Simulation summary

According to PBEsol, Fe3Si (Pm-3m) has a unit cell volume of 43.80 Å³ and a number of formula units Z of 1.
According to r2SCAN+rVV10, rhombohedral CuSc2AsS2 (R3m, #160) has a unit cell volume (hexagonal axes) of 337.5 Å³, a number of formula units Z of 3 and a volume per atom of 18.75 Å³.
According to r²SCAN, monoclinic Na4FeO3 (Cm, #8) has a unit cell volume (16 atoms) of 219.4 Å³.
According to HSE06+D3, trigonal BiTeF (P3m1, #156) has a unit cell volume of 76.49 Å³, a number of atoms in the cell of 3 and a volume per atom of 25.50 Å³.
At the LDA level, rhombohedral YSc2In2N5 (R3m, #160) shows a unit cell volume (hexagonal axes) of 361.9 Å³, a number of formula units Z of 3 and a volume per atom of 12.06 Å³.
At the PET-OMat-S (machine-learned potential) level, cubic LiHfIrSi (F-43m, #216) shows a unit cell volume of 235.6 Å³ and a number of atoms in the cell of 16.
At the r²SCAN level, orthorhombic V3Rh5 (Pbam, #55) shows a unit cell volume (Z = 2) of 216.5 Å³.
According to r²SCAN, tetragonal MgHf4Zn5 (P4/mmm, #123) has a unit cell volume of 175.9 Å³ and a number of formula units Z of 1.